Computed values

HfRhZn$_{3}$ [P2$_{1}$/m, #11] by DFT (r2SCAN) -> Hf 5d contribution to N(E$_{F}$) in states per eV per Hf atom 0.52, Rh 4d contribution to N(E$_{F}$) in states per eV per Rh atom 0.22, Zn 3d contribution to N(E$_{F}$) in states per eV per Zn atom 0.008